| crystal | space group | case | theory | result |
|---|---|---|---|---|
| AuAl | #62 | Al 2p3/2 | HSE06 | Fermi-referenced EB 73.49 eV |
| VSb2 | I4/mcm | V 2p core level, reference: vanadium, in space group 229 | r²SCAN | Fermi-referenced EB 512.96 eV; ΔBE 0.86 eV; initial-state contribution to the binding energy shift 0.44 eV; core-hole screening contribution to the binding energy shift 0.41 eV |
| Cr3B4 | #71 | B 1s, reference: ZrB2, in space group 191 | r²SCAN | Fermi-referenced EB 187.57 eV; ΔBE -0.33 eV; initial-state contribution to the binding energy shift -0.21 eV; core-hole screening contribution to the binding energy shift -0.12 eV |
| Nb2Se3 | #11 | Nb 3d, reference: niobium, in space group 229 | r²SCAN | Fermi-referenced EB 203.49 eV; ΔBE 1.19 eV; initial-state contribution to the binding energy shift 1.34 eV; core-hole screening contribution to the binding energy shift -0.15 eV |
| D022 NbAl3 | - | Nb 3d5/2 | HSE06 | Fermi-referenced EB 201.58 eV |
| L12 ScAl3 | #221 | Sc 2p, reference: scandium, in space group 194 | r²SCAN | Fermi-referenced EB 398.05 eV; ΔBE -0.25 eV; initial-state contribution to the binding energy shift -0.50 eV; core-hole screening contribution to the binding energy shift 0.25 eV |
| AlTa3N4 | #221 | Ta 4f7/2 | HSE06 | Fermi-referenced EB 23.72 eV |
| NaCl-type LaP | - | P 2p, reference: CoP, in space group 62 | r²SCAN | Fermi-referenced EB 126.35 eV; ΔBE -3.15 eV; initial-state contribution to the binding energy shift -3.28 eV; core-hole screening contribution to the binding energy shift 0.13 eV |
| ε1-Cu3Ge | - | Cu 2p, reference: copper, in space group 225 | r²SCAN | Fermi-referenced EB 933.21 eV; ΔBE 0.51 eV; initial-state contribution to the binding energy shift 0.40 eV; core-hole screening contribution to the binding energy shift 0.10 eV |
| Co2MnSn | #225 | Mn 2p, reference: ferromagnetic MnP, in space group 62 | r²SCAN | Fermi-referenced EB 638.36 eV; ΔBE -0.34 eV; initial-state contribution to the binding energy shift -0.99 eV; core-hole screening contribution to the binding energy shift 0.66 eV |